At the r²SCAN level, Ag3Cr2TiSe6 (C2/m, monoclinic) shows a density of 5.73 g/cm³.
At the r²SCAN+rVV10 level, cubic LaZn(100) on top of orthorhombic Bi2TeO6(010) (remark: this method failed a lab check: work of separation) shows a work of separation of 3.54 J/m².
According to r²SCAN, RbBiCr2O8 (Pnna) has an electron density of states mass of 3.7 m_e, an effective density of conduction states at 300 K of 1.8e+20 per cm³, a distance to the next conduction band of 0.00 eV, a hole mass of 3.6 m_e, a hole density of states mass of 3.7 m_e and an effective density of valence states at 300 K of 1.8e+20 per cm³.
According to HSE, a neutral vacant W site in WCrB (Immm, orthorhombic) (30-atom cell, from the pure elements) (remark: doubtful: it includes the strain energy of another functional's geometry) has a defect formation energy of 4.32 eV.
At the r²SCAN+rVV10 level, C20H15FN2O2 (P-1, triclinic) shows an electron mass (at 15° from the normal to the ab plane) of 9.9 m_e and an electron mass (at 13° from a) of 16 m_e.
According to r²SCAN, AgAsO2 (Pna2_1, orthorhombic) has an energy of formation of -0.86 eV/atom.
At the r²SCAN level, CeTl2Sn (P4/mmm) shows a states at the Fermi level of 0.70 per eV per atom.
According to r²SCAN+U, LiNi2Fe3O4(BO3)2 (Pbam) has a largest atomic moment of 3.94 μB, a magnetisation of 0.00 T and a lead of parallel spins over the best other order of -38 meV per magnetic atom.
At the r²SCAN+rVV10 level, LaYSb (I4/mmm, tetragonal) shows a unscreened plasma energy of free electrons of 2.68 eV, a least unscreened plasma energy over polarisations of 1.75 eV, a lowest plasmon of 13.34 eV, a sunlight absorbed by an opaque piece of 57 %, a daylight through a 10 nm film of 44 % and a width of hyperbolic range of 0.00 eV.
According to r²SCAN+rVV10, K2MnZr3S8 (R3m, rhombohedral) has a mean Bader charge (K) of 0.85 e, a mean Bader charge (Mn) of 1.29 e, a mean Bader charge (Zr) of 2.21 e and a mean Bader charge (S) of -1.20 e.
At the r²SCAN level, Ba4RhAu (C2/m) shows a density of states within about 0.2 eV of the Fermi level of 0.548 states/eV per atom, a shear modulus (Hill average) of 5.15 GPa, a Young's modulus (Hill average) of 13.62 GPa, a Poisson's ratio (Hill average) of 0.322, a longitudinal speed of sound in a polycrystal of 1.972 km/s and a transverse speed of sound in a polycrystal of 1.011 km/s.
At the r²SCAN+rVV10 level, SnGeTe3 (P-31m, trigonal) shows a colour CIELAB (L*) of 68, a colour CIELAB (a*) of 3, a colour CIELAB (b*) of -4 and a colour CIELAB (C*) of 5.
At the r²SCAN level, CeNiPdP2 (P4/nmm, tetragonal) shows a nearest neighbours (Ni–P) of 2.28 Å, a nearest neighbours (Pd–P) of 2.50 Å and a nearest neighbours (Ce–P) of 3.03 Å.
At the GGA-PBEsol level, Ta2TiO6(001) surface (P4_2/mnm, tetragonal) (8.9 Å film) shows a surface energy of 1.52 J/m2.
According to r²SCAN+U, Ca5VO6 (C2/m, monoclinic) (at 600 K) has a frequency below which heat is carried in 100 nm grains (50%) of 130 cm-1 and a frequency below which heat is carried in 100 nm grains (90%) of 262 cm-1.
According to r²SCAN, Sc2ZrN (Immm) has a density of states within about 0.2 eV of the Fermi level of 0.824 states/eV per atom, a mean Fermi velocity of 2.806 10⁵ m/s, a Drude plasma energy (mean over directions) of 3.345 eV and a resistivity times mean free path, ρλ (mean over directions) of 15.03 10⁻¹⁶ Ω m².